ZnAl2SiO6 (C2/c) | r2SCAN meta-GGA | CBM effective mass: 0.54 mₑ
ordered K₁.₅Na₀.₅PtO₃ (C2/m, #12) | r2SCAN meta-GGA | CBM effective mass: 2.60 mₑ
C₄H₁₀N₂O₁₀Zn (C2/c, #15) | r2SCAN+rVV10 | CBM effective mass: 16.00 mₑ
ordered Cd₀.₅Mg₀.₅Se₀.₈₇₅Te₀.₁₂₅ (Pmm2, #25) | DFT (PBEsol) | CBM effective mass: 0.13 mₑ